First-principles data

r2SCAN meta-GGA predicts that AcN$_4$PZn$_2$ (#121) has a conventional cell volume of 199.7 Å³ and a number of formula units Z of 2. r2SCAN+D3(BJ) gives RuI3 (P-31m) a volume of the conventional unit cell (Z = 2) of 262.5 Å³ and a volume per atom of 32.82 Å³. rVV10 gives PbI$_2$ (lead iodide) (#156) a cell volume V (45 atoms) of 1925 Å³ and a volume per atom of 42.78 Å³. CHGNet 0.3.0 (machine-learned potential) predicts that Mo (molybdenum) has a unit cell volume (2 atoms) of 31.82 Å³. HSE06 hybrid DFT gives CdSb$_2$Sr$_2$ (#36) a volume of the conventional unit cell (20 atoms) of 681.4 Å³. DFT-LDA gives half-Heusler BiHfIr (#216) a unit cell volume of 253.5 Å³ and a number of formula units Z of 4. PET-OMat (a learned potential that was trained on PBE), at its own relaxed structure and not DFT's gives GdIn3 (Pm-3m) a volume of the unit cell of 102.5 Å³, a number of atoms in the cell of 4 and a volume per atom of 25.62 Å³. r2SCAN meta-GGA predicts that AsBaBrMg (#129) has a conventional cell volume (Z = 2) of 236.1 Å³. r2SCAN meta-GGA gives BaNbO$_6$SrZr (#216) a unit cell volume of 560.9 Å³ and a number of atoms in the cell of 40. r2SCAN+rVV10 predicts that CsI$_6$MnRb (#216) has a unit cell volume (Z = 4) of 1417 Å³. r2SCAN meta-GGA gives Mg$_5$S$_4$Te (#160) a unit cell volume (hexagonal axes) of 739.4 Å³ and a number of formula units Z of 3. SevenNet-l3i5 (machine-learned potential) gives Rb2O6IBr (R3m) a conventional cell volume (hexagonal axes) of 604.1 Å³, a number of formula units Z of 3 and a volume per atom of 20.14 Å³. r2SCAN meta-GGA gives Sn$_6$SrY (#123) a cell volume (Z = 1) of 216.3 Å³ and a volume per atom of 27.04 Å³. HSE06 hybrid DFT gives FeLaO$_6$Sr$_2$ (#225) (remark: not the ground state) a volume of the unit cell of 563.1 Å³ and a number of atoms in the cell of 40. PET-MAD-S 1.6 (machine-learned potential) predicts that SnGe2Si4C3 (Cm) has a conventional cell volume (20 atoms) of 295.8 Å³. r2SCAN meta-GGA gives chalcopyrite AgInSe2 (I-42d) a unit cell volume (Z = 4) of 449.3 Å³ and a volume per atom of 28.08 Å³.